{"formula": "CS₂", "sg": "Pnma, no. 62", "xc": "PET-MAD-S 1.6+D3(BJ) (machine-learned potential)", "cell volume V (Z = 4) [Å³]": 305.3}